Computed values

## trigonal RhPtNiAl₃ (space group P3m1), biaxially strained by -3% in the (0001) plane
PBEsol+DMFT results
Sommerfeld parameter γ: 7.146 mJ/(mol K²)

## Ti4C3O (space group R-3m), (11-20) surface, 4.6 Å film
PBEsol+DMFT results
Sommerfeld parameter γ: 6.656 mJ/(mol K²)

## monoclinic CrIr₂ (space group Cm)
PBEsol+DMFT results
Sommerfeld parameter γ: 7.236 mJ/(mol K²)

## orthorhombic ScCoC₂ (space group Amm2)
PBEsol+DMFT results
Sommerfeld parameter γ: 4.784 mJ/(mol K²)

## ScRhIn5 (space group P4/mmm)
PBEsol+DMFT results
Sommerfeld parameter γ: 5.383 mJ/(mol K²)

## tetragonal TaTiNb₄Ge₄ (space group P4/m)
PBEsol+DMFT results
Sommerfeld parameter γ: 15.37 mJ/(mol K²)

## monoclinic VSnSe₄ (space group C2/m), lattice parameters set to VPtSe₄ values
PBEsol+DMFT results
Sommerfeld parameter γ: 15.570 mJ/(mol K²)

## C16 Zr₂Ni (space group I4/mcm), uniaxial strain ε = +1.5% along [110]
PBEsol+DMFT results
Sommerfeld parameter γ: 8.118 mJ/(mol K²)
experimental value: unstrained Zr2Ni (CuAl2 type, I4/mcm): Sommerfeld coefficient 14.55 mJ/(mol K²)

## monoclinic Hf₂Mo₂C₃ (space group C2/m), (001) surface plane, 15.6 Å slab
PBEsol+DMFT results
Sommerfeld parameter γ: 9.163 mJ/(mol K²)

## TaNbW3 (space group I4mm)
PBEsol+DMFT results
Sommerfeld parameter γ: 5.760 mJ/(mol K²)

## monoclinic NiFe₂Se₄ (space group C2/m), biaxially strained by -1.5% in the (001) plane
PBEsol+DMFT results
Sommerfeld parameter γ: 97.86 mJ/(mol K²)

## MnOsSi2 (space group P21)
PBEsol+DMFT results
Sommerfeld parameter γ: 12.408 mJ/(mol K²)

## orthorhombic NiOBr (space group Pmmn), lattice parameters set to TiOBr values
PBEsol+DMFT results
Sommerfeld parameter γ: 19.773 mJ/(mol K²)

## CsCl-type TiRu, uniaxial strain ε = -1% along [111]
PBEsol+DMFT results
Sommerfeld parameter γ: 1.316 mJ/(mol K²)

## LaRhAsO (space group P4/nmm)
PBEsol+DMFT results
Sommerfeld parameter γ: 8.140 mJ/(mol K²)

## monoclinic NiWSe₄ (space group P2/c)
PBEsol+DMFT results
Sommerfeld parameter γ: 12.318 mJ/(mol K²)

## tetragonal ZrRuCoSi₂ (space group I-4m2)
PBEsol+DMFT results
Sommerfeld parameter γ: 5.690 mJ/(mol K²)

## trigonal Ti₂N (space group P-3m1)
PBEsol+DMFT results
Sommerfeld parameter γ: 11.076 mJ/(mol K²)

## orthorhombic VCr₂MgB₄ (space group Pmmm)
PBEsol+DMFT results
Sommerfeld parameter γ: 8.472 mJ/(mol K²)

## Pd2NiTe6 (space group P-31m), (10-10) surface, 6.0 Å film
PBEsol+DMFT results
Sommerfeld parameter γ: 11.178 mJ/(mol K²)

## orthorhombic Sc₂TiN₂ (space group Immm)
PBEsol+DMFT results
Sommerfeld parameter γ: 8.555 mJ/(mol K²)

## tetragonal DyNi₂P₂ (space group I4/mmm)
PBEsol+DMFT results
Sommerfeld parameter γ: 3.675 mJ/(mol K²)

## hexagonal HfMnC (space group P-62m), biaxially strained by -1.6% in the (0001) plane
PBEsol+DMFT results
Sommerfeld parameter γ: 7.938 mJ/(mol K²)

## orthorhombic Cu₃TeF₈ (space group C222)
PBEsol+DMFT results
Sommerfeld parameter γ: 44.23 mJ/(mol K²)